Simulation summary

## Kr (space group Fm-3m), at 2 GPa
HSE06+D3 results
me*: 0.41 m0
observed: Kr (solid, Fm-3m) at ambient pressure: electron mass = 0.5 m_e (from Wannier series of methyl iodide impurity, impurity absorption spectra)

## SnPbBa₂Se₃S (space group Pm)
optPBE-vdW results
me*: 0.27 m0

## SiN2 (space group Pa-3), +2.4% uniaxial strain along [001], other dimensions held
LDA results
remark: doubtful
me*: 0.65 m0

## ordered Sn₀.₂₅Si₀.₇₅O₂ (space group Immm)
PBEsol results
me*: 0.34 m0